{"compound": "Fe1 In1", "space_group": "#123", "method": "DFT (PBEsol)", "magnetic moment [Bohr magnetons per atom]": 1.01}
{"compound": "Ru3 V1 Y2", "space_group": "#194", "method": "DFT (r2SCAN)", "intrinsic resistivity at 300 K [μΩ·cm]": 100.0}